rhombohedral YOF (at a pressure of 5 GPa) was studied in PBEsol, where its change in volume equals -3.107 %.
Within PBEsol, alpha-Ti (space group P63/mmc) (at 3 GPa) is found to have a change in volume of -2.378 %.
Within PBEsol, zircon-type LuPO4 (space group I41/amd) (at 3 GPa) is found to have a change in volume of -1.843 %.
rhombohedral Al₄C₃ (at a pressure of 20 GPa) was studied in PBEsol, where its change in volume equals -9.493 %.
stishovite (SiO₂) (space group P4₂/mnm) (at a pressure of 7.5 GPa) was studied in PBEsol, where its change in volume equals -2.412 %.
211 MAX phase AlV₂C (at a pressure of 3 GPa) was studied in PBEsol, where its change in volume equals -1.544 %.
Within PBEsol, RhO₂ (space group P4₂/mnm) (at a pressure of 6 GPa) is found to have a change in volume of -2.143 %.
Within PBEsol, Ti2CS (space group P63/mmc) (at 5 GPa) is found to have a change in volume of -2.394 %.
Within PBEsol, Hf₂Ge (space group I4/mcm) (at a pressure of 6 GPa) is found to have a change in volume of -3.834 %.
Within PBEsol, AlB2-type VB₂ (at a pressure of 10 GPa) is found to have a change in volume of -3.128 %.
Within PBEsol, LiBSiO₄ (space group I4̄) (at a pressure of 10 GPa) is found to have a change in volume of -8.239 %.
Within PBEsol, CaCN₂ (space group R3̄m) (at a pressure of 4 GPa) is found to have a change in volume of -5.024 %.
Within PBEsol, wurtzite BeO (space group P63mc) (at 6 GPa) is found to have a change in volume of -2.596 %.
rhombohedral GeTe (at a pressure of 1 GPa) was studied in r2SCAN, where its change in volume equals -2.974 %.
Within PBEsol, YKS₂ (space group R3̄m) (at a pressure of 4 GPa) is found to have a change in volume of -6.947 %.
O3-NaScO2 (space group R-3m) (at 2 GPa) was studied in PBEsol, where its change in volume equals -1.760 %.
Within PBEsol, rhombohedral Sb (at a pressure of 0.5 GPa) is found to have a change in volume of -1.132 %.
hcp Zn (space group P6₃/mmc) (at a pressure of 12 GPa) was studied in PBEsol, where its change in volume equals -10.61 %.
Within PBEsol, α-Zr₂N₂S (at a pressure of 8 GPa) is found to have a change in volume of -4.223 %.
GaYN₂ (space group P4̄m2) (at a pressure of 2.5 GPa) was studied in r2SCAN, where its change in volume equals -1.717 %.
Within PBEsol, L10 PtZn (space group P4/mmm) (at 7.5 GPa) is found to have a change in volume of -3.341 %.
Zr₂SnBaO₆ (space group P4/mmm) (at a pressure of 4 GPa) was studied in PBEsol, where its change in volume equals -2.262 %.
Within PBEsol, dolomite MgCaC₂O₆ (space group R3̄) (at a pressure of 9 GPa) is found to have a change in volume of -7.845 %.
L11 CuPt (space group R3̄m) (at a pressure of 15 GPa) was studied in PBEsol, where its change in volume equals -5.509 %.